r²SCAN predicts that Cr3Si-type Nb<sub>3</sub>Os has a −ΔE<sub>rxn</sub> for H<sub>2</sub> uptake of 0.49 eV per molecule and a gravimetric H<sub>2</sub> uptake in the first step of 0.86 %.